{"formula": "HfVGa", "sg": "P4/nmm", "xc": "DFT-HSE06", "DOS within ~0.2 eV of E_F [states/eV per atom]": 0.628}